DFT results

## ZnRhF6 (R-3)
r2SCAN results
remark: without LO-TO splitting
ω_max(Γ): 613 1/cm

## actinium iridium germanide AcIr3Ge2 (P6/mmm)
r2SCAN results
ħω_p: 4.67 eV
RMS Fermi velocity: 8.04 ×10⁵ m/s
ρ0 × λ: 19.6 ×10⁻¹⁶ Ω m²
ħω_p,min: 2.92 eV
max. plasma freq.: 6.96 eV
resistivity–mean free path product along the best axis: 9.72 ×10⁻¹⁶ Ω m²

## C4H10Cl4NbS2 (P2_1)
r²SCAN+rVV10 results
mean net atomic charge of Nb from Bader analysis: 2.11 e
mean net atomic charge of C from Bader analysis: -0.12 e
mean net atomic charge of H from Bader analysis: 0.09 e
mean net atomic charge of S from Bader analysis: -0.06 e
mean net atomic charge of Cl from Bader analysis: -0.59 e

## cubic PbS (100)/cubic NaBr (100) interface
r²SCAN+rVV10 results
ideal work of separation: 0.499 J m-2
minimum distance across the interface d_min: 2.95 Å
interface dipole (ID): 0.189 eV

## strontium yttrium gallium oxide SrYGa3O7 (Cmm2), electron carriers
r²SCAN with spin–orbit coupling results
peak relaxation-time-normalized power factor at 300 K: 2.6 ×10¹⁰ W/(m K² s)
peak relaxation-time-normalized power factor at 600 K: 7.1 ×10¹⁰ W/(m K² s)
peak relaxation-time-normalized power factor at 900 K: 13 ×10¹⁰ W/(m K² s)

## Y2TaRu5B2 (P4/mbm)
r2SCAN results
boron electric field gradient (Vzz): 0.09 ×10²¹ V/m²
quadrupole asymmetry parameter for boron: 0.56
size of the B NMR quadrupolar coupling CQ: 0.089 MHz
highest pure quadrupole resonance frequency of boron: 0.047 MHz

## C12H16CuN2O8 (P-1)
r²SCAN+rVV10 results
magnetic moment at the N site: 0.05 μ_B
magnetic moment at the Cu site: 0.70 μ_B

## monoclinic HfO2, vacancy–calcium defect pair (VO–CaHf)
HSE06 results
remark: the host may rearrange around Ca_Hf–v_O(+2); a lower state of Ca_Hf–v_O(+2) may be missing; the host may rearrange around Ca_Hf(0)
binding energy of the complex for (Ca_Hf-Va_O)⁺² formed from Ca_Hf⁰ + Va_O⁺² (positive means attraction): 0.88 eV

## Pd-Pt-Cu compound Pd2Pt2Cu5 (P-1)
r2SCAN results
formation energy: -0.12 eV atom⁻¹

## Sc-Os-Al compound Sc2OsAl (P4/mmm)
r2SCAN results
crystal density: 7.12 g/cc
energy relative to competing phases: -5 meV atom⁻¹
atomisation energy per atom: 5.50 eV atom⁻¹
density of states at the Fermi level: 0.33 per eV per atom

## melt-quenched amorphous Ta0.85W0.15O2.575
r²SCAN+rVV10 results
remark: a learned potential made the glass
mass per unit volume: 6.900 g/cc
elastic modulus (E): 76.677 GPa
cation coordination number (mean): 5.473
mean bond length: 1.933 Å
energy of formation: -2.886 eV atom⁻¹

## Ra4AsBr4 (C2/m)
r²SCAN+rVV10 results
width of the hyperbolic region: 0.26 eV
⟨ε2^inter⟩ (800–2500 nm): 1.6

## MgCdTeSe (I212121)
r²SCAN+rVV10 results
calculated minimum vertical band gap in the presence of SOC: 1.58 eV

## Cd3Zn2S4Se (R3m), uniaxial ε_[11-20] = -1.5%, ε⊥ = 0
r2SCAN results
lowest Γ-point phonon frequency excluding acoustic modes (imaginary reported as negative): 25.02 1/cm

## melt-quenched amorphous SiAlOxNy (Si:Al = 88:12, O:N = 15:85)
r²SCAN with HSE06's shift results
remark: a learned potential made the glass
calculated Tauc gap energy ET: 4.803 eV
refractive index at 633 nm: 1.977

## Ba-Mg-In compound Ba5MgIn4 (P4/mmm)
r2SCAN results
mean atomic volume: 39.4 Å³ per atom

## Hf2Ni2Cu2InAl (P-4m2)
r2SCAN results
Hf–Ni nearest-neighbor distance: 2.62 Å
Ni–Al nearest-neighbor distance: 2.62 Å
Hf–Cu nearest-neighbor distance: 2.63 Å
Cu–In nearest-neighbor distance: 2.74 Å

## Sr2GeSe2S2 (Ama2)
r²SCAN+rVV10 results
magnetic moment: 0.00 μB/atom

## SrLa2F8 (Cm), electrons
r²SCAN with spin–orbit coupling results
remark: The electrons are so heavy that they may hop rather than move in bands, which the calculation assumes
S (300 K, doping 1e+18 cm⁻³): -903 μV K⁻¹
S (300 K, doping 1e+19 cm⁻³): -705 μV K⁻¹
S (300 K, doping 1e+20 cm⁻³): -506 μV K⁻¹
S (300 K, doping 1e+21 cm⁻³): -308 μV K⁻¹

## Y(SeO3)Br (Pnma)
r2SCAN results
mean Bader atomic volume of yttrium: 13.0 Å^3
mean Bader atomic volume of selenium: 16.2 Å^3
mean Bader atomic volume of bromine: 39.0 Å^3
mean Bader atomic volume of oxygen: 16.1 Å^3

## Na2CdTeS (P3m1)
r²SCAN+rVV10 results
Cd–S nearest-neighbor distance: 2.53 Å
Na–S nearest-neighbor distance: 2.69 Å
Cd–Te nearest-neighbor distance: 2.88 Å

## C9H9ClCuN5 (P-1)
r²SCAN+rVV10 results
bulk modulus: 22 GPa

## Sc-Mg-In compound ScMgIn (P6_3/mmc)
r2SCAN results
mean atomic volume: 22.2 Å³ per atom

## rhombohedral LiPb (10-11)/cubic TiC (100) interface
r²SCAN+rVV10 results
ideal work of separation: 1.37 J m-2
minimum distance across the interface d_min: 2.13 Å
junction contact potential: -1.89 eV

## silver indium fluoride Ag2InF5 (Cmcm)
r2SCAN results
formation energy: -1.95 eV atom⁻¹

## yttrium manganese iridium germanide YMnIrGe2 (F222)
PBEsol+DMFT results
largest paramagnetic-state d-shell local moment at long times: 2.970 μ_B
largest equal-time local magnetic moment of any d shell: 3.247 μ_B

## titanium chromium carbide TiCrC (P-62m)
r2SCAN results
mean atomic volume: 10.2 Å³ per atom

## Hf2Pt2InSb (I-42d)
HSE06 with spin–orbit coupling results
Seebeck coefficient S of the undoped material at 600 K: -30 μV K⁻¹
Seebeck coefficient S of the undoped material at 900 K: -52 μV K⁻¹

## cesium strontium mercury chloride Cs2SrHgCl6 (Fm-3m)
r²SCAN+rVV10 results
E_above_hull: 31 meV atom⁻¹
atomisation energy per atom: 3.29 eV atom⁻¹
crystal density: 3.93 g/cc
heat of formation with spin-orbit effects included: -2.074 eV atom⁻¹

## strontium zinc indium silicide Sr2Zn4InSi3 (P-4m2)
r2SCAN results
size of the In NMR quadrupolar coupling CQ: 319 MHz
highest pure quadrupole resonance frequency of indium: 53.2 MHz

## VRu3Si2 (P4/mmm)
r2SCAN results
mean V spin moment together with the spin it induces in its surroundings: 1.14 μ_B

## radium calcium sulfide Ra4CaS5 (R-3m)
HSE06 results
calculated smallest direct band-gap energy Eg,dir: 3.34 eV
calculated band gap in the presence of spin-orbit coupling: 3.11 eV
calculated minimum vertical band gap in the presence of SOC: 3.16 eV